AlB2-type ScB$_2$; DFT (r2SCAN); intrinsic London penetration depth from r²SCAN, with any correction for spin-orbit coupling: 41 nm; ξ$_0$ (clean limit, r2SCAN + any SOC correction): 6564 nm; λ$_{ep}$⟨(ħω)²⟩ in r²SCAN, including any correction for spin–orbit coupling: 1171 meV²; logarithmic moment ω$_{log}$ of the Eliashberg spectral function at the r2SCAN level, after any spin-orbit correction: 53.6 meV
Nb$_3$AlC$_2$ (No. 194); DFT (r2SCAN); intrinsic London penetration depth from r²SCAN, with any correction for spin-orbit coupling: 98 nm; ξ$_0$ (clean limit, r2SCAN + any SOC correction): 596 nm; λ$_{ep}$⟨(ħω)²⟩ in r²SCAN, including any correction for spin–orbit coupling: 912 meV²; logarithmic moment ω$_{log}$ of the Eliashberg spectral function at the r2SCAN level, after any spin-orbit correction: 33.4 meV; clean-limit depairing current density: 1.75 MA/cm²